First-principles data

With r2SCAN meta-GGA, we obtain for Zr2RhH2 in I4/mmm a total spin moment of 0.00 μB/formula unit.

Calculations on MnHgF2 in C2/m with HSE06 hybrid DFT yield a total spin moment of 0.00 μB/formula unit.

Calculations on V3O4Se2 in P3m1, #156 with HSE06+D3(BJ) (remark: another spin order may be lower) yield a total spin moment of 3.39 μB/formula unit.

Calculations on ZnPt6Ti5 in Immm, #71 with r2SCAN meta-GGA yield a total spin moment of 0.00 μB/formula unit.

With DFT-LDA, we obtain for Ni9PtFe2 in P4/mmm, #123 (remark: another spin order may be lower) a total spin moment of 10.74 μB/formula unit.

Calculations on alabandite (manganese sulfide) with DFT (PBE) (remark: not the ground state) yield a total spin moment of 4.62 μB/formula unit.

Calculations on Lu4PNCl4 in P-3m1, #164 with r2SCAN+rVV10 yield a total spin moment of 0.00 μB/formula unit.

With PW91, we obtain for L12 FePd3 in Pm-3m, #221 a total spin moment of 4.26 μB/formula unit.

With r2SCAN meta-GGA, we obtain for Ni2GeSe3 in Cc, #9 a total spin moment of 0.00 μB/formula unit.

Calculations on ZrBi6O12 in R-3, #148 with r2SCAN meta-GGA yield a total spin moment of 1.97 μB/formula unit.

Calculations on B2 AgMg with r2SCAN meta-GGA yield a total spin moment of 0.00 μB/formula unit.

Calculations on K2HgSnTe4 in I-42m with r2SCAN+rVV10 yield a total spin moment of 0.00 μB/formula unit.

With r2SCAN+rVV10, we obtain for AgIrS2O8 in C2/m, #12 a total spin moment of 0.00 μB/formula unit.

With r2SCAN+U, we obtain for La2NiO5 in P21/c (remark: the magnetic order is undecided) a total spin moment of 0.00 μB/formula unit.

With r2SCAN+U, we obtain for MnBe2F6 in C2, #5 a total spin moment of 5.00 μB/formula unit.

With r2SCAN meta-GGA, we obtain for yttrium orthovanadate (YVO4) in I41/amd, #141 a total spin moment of 0.00 μB/formula unit.

Calculations on GaCrF6 in R-3, #148 with vdW-DF2 yield a total spin moment of 3.00 μB/formula unit.

Calculations on La9Ir2In8 in Cmmm with r2SCAN meta-GGA yield a total spin moment of 0.00 μB/formula unit.

Calculations on Ba7O6 in P-3m1, #164 with r2SCAN+rVV10 yield a total spin moment of 0.00 μB/formula unit.

With r2SCAN+U, we obtain for Sr4Mg3BeCo4P8O32 in P1, #1 a total spin moment of 0.00 μB/formula unit.

With r2SCAN+rVV10, we obtain for URbI2Br8 in P-1, #2 a total spin moment of 0.00 μB/formula unit.

With r2SCAN+rVV10, we obtain for PdK2As2 in Cmcm, #63 a total spin moment of 0.00 μB/formula unit.

Calculations on Bi8Ge5SiO24 in I-4, #82 with r2SCANh yield a total spin moment of 0.00 μB/formula unit.

Calculations on MnP-type iridium monosilicide with r2SCAN+rVV10 yield a total spin moment of 0.00 μB/formula unit.